First-principles data

- orthorhombic lead bromide iodide [Pnma], lead self-interstitial, under the most favorable growth conditions for the defect: r2SCAN+rVV10 with HSE06 band edges (remark: further charges may be stable) defect formation energy at mid-gap 0.85 eV
- In3AlSb4 [I-42m], Sn on In's site, site 4d at 0 0.5 0.25, in the growth that favours it most: r2SCAN+rVV10 with HSE06 band edges defect formation energy at mid-gap 0.21 eV
- NaCl-type calcium selenide, lithium on the calcium site, under the most favorable growth conditions for the defect: r2SCAN+rVV10 with HSE06 band edges (remark: further charges may be stable) defect formation energy at mid-gap 0.00 eV
- LaSiP3 [P21/c], S on P's site, site 4e at 0.32 0.71 0.74, in the growth that favours it most: r2SCAN with HSE06 band edges defect formation energy at mid-gap 0.50 eV
- orthorhombic ZnSiAsP [I2<sub>1</sub>2<sub>1</sub>2<sub>1</sub>], carbon on the arsenic site, under the most favorable growth conditions for the defect: r2SCAN with HSE06 band edges defect formation energy at mid-gap 1.59 eV
- monoclinic Mg<sub>2</sub>Si<sub>2</sub>AsP<sub>3</sub> [C2], phosphorus-site vacancy, 4c site (0.25, 0.26, 0.71), most favorable growth conditions for this defect: r2SCAN with HSE06 band edges (remark: further charges may be stable) defect formation energy at mid-gap 2.69 eV
- orthorhombic Sb<sub>4</sub>Se<sub>3</sub>S<sub>3</sub> [Pmc2<sub>1</sub>], fluorine on the selenium site, Wyckoff position 2a at (0, 0.05, 0.69), chemical potentials most favourable to the defect: r2SCAN+rVV10 with HSE06 band edges defect formation energy at mid-gap 0.40 eV
- tetragonal SnMgAg<sub>2</sub>S<sub>4</sub> [P-42m], silver antisite on the magnesium site, under the most favorable growth conditions for the defect: r2SCAN with HSE06 band edges defect formation energy at mid-gap 0.25 eV
- orthorhombic ZnSr<sub>2</sub>S<sub>3</sub> [Pnma], strontium self-interstitial, under the most favorable growth conditions for the defect: r2SCAN with HSE06 band edges (remark: further charges may be stable) defect formation energy at mid-gap 3.29 eV
- β-silicon nitride [P6<sub>3</sub>/m], carbon on the silicon site, under the most favorable growth conditions for the defect: r2SCAN with HSE06 band edges defect formation energy at mid-gap 4.34 eV
- orthorhombic GaCdON [Pca2<sub>1</sub>], oxygen-site vacancy, in equilibrium with the competing phases the host would decompose into: r2SCAN with HSE06 band edges (remark: further charges may be stable) defect formation energy at mid-gap 0.67 eV
- AgMgGaSe3 [Cm], F on Se's site, site 2a at 0.5 0 0.72, in the growth that favours it most: r2SCAN+rVV10 with HSE06 band edges defect formation energy at mid-gap 1.80 eV
- monoclinic CdCu<sub>2</sub>GeSeS<sub>3</sub> [Cm], fluorine on the selenium site, under the most favorable growth conditions for the defect: r2SCAN with HSE06 band edges (remark: further charges may be stable) defect formation energy at mid-gap 1.17 eV
- titanite-type CaGe<sub>2</sub>O<sub>5</sub> [C2/c], europium on the calcium site, under the most favorable growth conditions for the defect: r2SCAN with HSE06 band edges defect formation energy at mid-gap -0.61 eV
- trigonal BiB<sub>2</sub>O<sub>4</sub>F [P3<sub>2</sub>], boron-site vacancy, Wyckoff position 3a at (0.02, 0.4, 0.45), chemical potentials most favourable to the defect: r2SCAN with HSE06 band edges (remark: further charges may be stable) defect formation energy at mid-gap 2.07 eV
- 2H-BaNiO3 [P63/mmc], K on Ba's site, in the growth that favours it most: r2SCAN with HSE06 band edges (remark: further charges may be stable) defect formation energy at mid-gap 0.85 eV
- beta-potassium borohydride, potassium-site vacancy, in equilibrium with the competing phases the host would decompose into: r2SCAN with HSE06 band edges defect formation energy at mid-gap 3.38 eV
- monoclinic Pb<sub>4</sub>O<sub>8</sub>BP [P2<sub>1</sub>/c], fluorine on the oxygen site, 4e site, x = 0.21, y = 0.72, z = 0.16, in the growth limit that most favours the defect: r2SCAN with HSE06 band edges (remark: further charges may be stable) defect formation energy at mid-gap -0.03 eV
- rhombohedral Sn<sub>2</sub>Na<sub>3</sub>ClF<sub>6</sub> [R-3c], hydrogen at an interstitial site, under the most favorable growth conditions for the defect: r2SCAN with HSE06 band edges defect formation energy at mid-gap 1.65 eV
- orthorhombic scandium niobate [Pnc2], nitrogen on the oxygen site, 4c site (0.34, 0.74, 0.57), most favorable growth conditions for this defect: r2SCAN with HSE06 band edges (remark: further charges may be stable) defect formation energy at mid-gap 2.04 eV
- orthorhombic Al<sub>4</sub>CaS<sub>7</sub> [Pmn2<sub>1</sub>], silicon on the aluminum site, 4b position, fractional coordinates 0.12, 0.65, 0.22, optimal growth conditions for forming the defect: r2SCAN with HSE06 band edges defect formation energy at mid-gap 0.34 eV
- anatase titanium dioxide [I4<sub>1</sub>/amd], lithium at an interstitial site, under the most favorable growth conditions for the defect: r2SCAN with HSE06 band edges defect formation energy at mid-gap -1.64 eV
- orthorhombic magnesium orthogermanate [Imma], fluorine on the oxygen site, Wyckoff site 8h, x = 0, y = 0.01, z = 0.22, growth conditions giving the lowest defect formation energy: r2SCAN with HSE06 band edges defect formation energy at mid-gap -0.19 eV
- ilmenite-type TiSnO3 [R-3], interstitial O, in the growth that favours it most: r2SCAN+rVV10 with HSE06 band edges (remark: further charges may be stable) defect formation energy at mid-gap 1.73 eV
- monoclinic ZnCdSe<sub>2</sub> [Cm], selenium-site vacancy, Wyckoff position 2a at (0.93, 0, 0.32), chemical potentials most favourable to the defect: r2SCAN+rVV10 with HSE06 band edges (remark: further charges may be stable) defect formation energy at mid-gap 1.75 eV
- monoclinic lanthanum calcium oxyborate [Cm], yttrium on the calcium site, 4b position, fractional coordinates 0, 0.11, 0, optimal growth conditions for forming the defect: r2SCAN with HSE06 band edges defect formation energy at mid-gap -0.62 eV
- B1 lead sulfide, lithium on the lead site, under the most favorable growth conditions for the defect: r2SCAN+rVV10 with HSE06 band edges defect formation energy at mid-gap -0.07 eV
- tetragonal SnBe<sub>2</sub>GeP<sub>4</sub> [I-4], phosphorus-site vacancy, under the most favorable growth conditions for the defect: r2SCAN with HSE06 band edges defect formation energy at mid-gap 1.86 eV
- cubic Zn<sub>3</sub>CdS<sub>4</sub> [P-43m], zinc self-interstitial, under the most favorable growth conditions for the defect: r2SCAN with HSE06 band edges (remark: further charges may be stable) defect formation energy at mid-gap 1.63 eV
- cubic InIrZrMg [F-43m], gallium on the indium site, under the most favorable growth conditions for the defect: r2SCAN with HSE06 band edges defect formation energy at mid-gap 0.15 eV
- rhombohedral Tl<sub>3</sub>SbS<sub>3</sub> [R3m], sulfur-site vacancy, under the most favorable growth conditions for the defect: r2SCAN+rVV10 with HSE06 band edges (remark: further charges may be stable) defect formation energy at mid-gap 1.05 eV
- alarsite (aluminum arsenate), oxygen-site vacancy, 6c site (0.11, 0.7, 0.28), most favorable growth conditions for this defect: r2SCAN with HSE06 band edges (remark: further charges may be stable) defect formation energy at mid-gap 1.89 eV